At the DFT (r2SCAN) level, crystalline BeCr on top of amorphous Al<sub>2</sub>O<sub>3</sub>, with 2 O/nm² at the interface (remark: a learned potential made the glass) shows a work function of the parted electrode of 4.728 eV and a unrelaxed work of separation of 2.284 J/m².
At the DFT (r2SCAN) level, TaTi on top of amorphous Al<sub>2</sub>O<sub>3</sub> (remark: a learned potential made the glass) shows a work function of the parted electrode of 3.56 eV and a unrelaxed work of separation of 3.44 J/m².
At the DFT (r2SCAN) level, crystalline MoWC2 on amorphous ZrO2 with 7 O/nm² between them (remark: a learned potential made the glass) shows a work function of the parted electrode of 5.750 eV.
At the DFT (r2SCAN) level, Nb<sub>3</sub>Zn on top of amorphous HfO<sub>2</sub> (remark: a learned potential made the glass) shows a work function of the parted electrode of 3.845 eV and a unrelaxed work of separation of 2.277 J/m².
According to DFT (r2SCAN), Al<sub>3</sub>Tl on top of amorphous HfSiO<sub>4</sub> (remark: a learned potential made the glass) has a work function of the parted electrode of 3.93 eV and a unrelaxed work of separation of 0.835 J/m².